{"compound": "SrCoNpO5", "space_group": "C2/c", "method": "r2SCAN+U shifted to the HSE06 gap", "calculated blueshift of the absorption onset from the bandgap [eV]": 0.79, "threshold energy for direct absorption of 10 per micrometer [eV]": 3.62, "direct absorption coefficient at 589 nm [per μm]": 0.00, "limiting efficiency of a 0.5-micrometre-thick solar cell based on the direct absorption spectrum [%]": 1.7}
{"compound": "Tl5SbS4Cl2", "space_group": "Amm2", "method": "r2SCAN+rVV10 shifted to the HSE06 gap", "calculated blueshift of the absorption onset from the bandgap [eV]": 0.39, "threshold energy for direct absorption of 10 per micrometer [eV]": 2.33, "direct absorption coefficient at 589 nm [per μm]": 0.00, "limiting efficiency of a 0.5-micrometre-thick solar cell based on the direct absorption spectrum [%]": 14.0}
{"compound": "FeRhNbO6", "space_group": "P4_2nm", "method": "r2SCAN+U shifted to the HSE06 gap", "calculated blueshift of the absorption onset from the bandgap [eV]": 0.20, "threshold energy for direct absorption of 10 per micrometer [eV]": 1.59, "direct absorption coefficient at 589 nm [per μm]": 29, "limiting efficiency of a 0.5-micrometre-thick solar cell based on the direct absorption spectrum [%]": 26.3}
{"compound": "K4NiPd3O8", "space_group": "C2/m", "method": "r2SCAN+U shifted to the HSE06 gap", "calculated blueshift of the absorption onset from the bandgap [eV]": 0.50, "direct absorption coefficient at 589 nm [per μm]": 5.2, "limiting efficiency of a 0.5-micrometre-thick solar cell based on the direct absorption spectrum [%]": 16.0}
{"compound": "CaGa2P2", "space_group": "P63/mmc", "method": "r2SCAN shifted to the HSE06 gap", "calculated blueshift of the absorption onset from the bandgap [eV]": 1.06, "threshold energy for direct absorption of 10 per micrometer [eV]": 2.69, "direct absorption coefficient at 589 nm [per μm]": 2.4, "limiting efficiency of a 0.5-micrometre-thick solar cell based on the direct absorption spectrum [%]": 8.5}
{"compound": "Cs3US4", "space_group": "Cmmm", "method": "r2SCAN+rVV10 shifted to the HSE06 gap", "calculated blueshift of the absorption onset from the bandgap [eV]": 0.43, "threshold energy for direct absorption of 10 per micrometer [eV]": 3.24, "direct absorption coefficient at 589 nm [per μm]": 0.00, "limiting efficiency of a 0.5-micrometre-thick solar cell based on the direct absorption spectrum [%]": 8.1}
{"compound": "YScS3", "space_group": "Pnma", "method": "r2SCAN shifted to the HSE06 gap", "calculated blueshift of the absorption onset from the bandgap [eV]": 1.18, "threshold energy for direct absorption of 10 per micrometer [eV]": 3.00, "direct absorption coefficient at 589 nm [per μm]": 0.68, "limiting efficiency of a 0.5-micrometre-thick solar cell based on the direct absorption spectrum [%]": 11.1}
{"compound": "FrSbTeO6", "space_group": "Imma", "method": "r2SCAN shifted to the HSE06 gap", "calculated blueshift of the absorption onset from the bandgap [eV]": 0.85, "threshold energy for direct absorption of 10 per micrometer [eV]": 4.59, "direct absorption coefficient at 589 nm [per μm]": 0.00, "limiting efficiency of a 0.5-micrometre-thick solar cell based on the direct absorption spectrum [%]": 1.6}
{"compound": "InSnS2", "space_group": "P-1", "method": "r2SCAN+rVV10 shifted to the HSE06 gap", "calculated blueshift of the absorption onset from the bandgap [eV]": 0.23, "threshold energy for direct absorption of 10 per micrometer [eV]": 1.21, "direct absorption coefficient at 589 nm [per μm]": 17, "limiting efficiency of a 0.5-micrometre-thick solar cell based on the direct absorption spectrum [%]": 23.2}
{"compound": "Cs3W2NCl10", "space_group": "I4/mmm", "method": "r2SCAN+U+rVV10 shifted to the HSE06 gap", "calculated blueshift of the absorption onset from the bandgap [eV]": 1.31, "threshold energy for direct absorption of 10 per micrometer [eV]": 2.89, "direct absorption coefficient at 589 nm [per μm]": 0.076, "limiting efficiency of a 0.5-micrometre-thick solar cell based on the direct absorption spectrum [%]": 3.9}
{"compound": "AcMgAgP2", "space_group": "P3m1", "method": "r2SCAN shifted to the HSE06 gap", "calculated blueshift of the absorption onset from the bandgap [eV]": 0.63, "threshold energy for direct absorption of 10 per micrometer [eV]": 2.24, "direct absorption coefficient at 589 nm [per μm]": 4.5, "limiting efficiency of a 0.5-micrometre-thick solar cell based on the direct absorption spectrum [%]": 14.0}
{"compound": "TaP2O7", "space_group": "P21", "method": "r2SCAN shifted to the HSE06 gap", "calculated blueshift of the absorption onset from the bandgap [eV]": 0.11, "threshold energy for direct absorption of 10 per micrometer [eV]": 2.09, "direct absorption coefficient at 589 nm [per μm]": 12, "limiting efficiency of a 0.5-micrometre-thick solar cell based on the direct absorption spectrum [%]": 18.0}